Task: estimate the PET-MAD-S 1.6 (machine-learned potential) result for TaAu₄Ag [#123].
Answer: volume of the conventional unit cell 105.6 Å³ and number of atoms in the cell 6

Q: What does r2SCAN meta-GGA give for PbFCl-type ZrOS?
A: The cell volume V (6 atoms) is 82.68 Å³.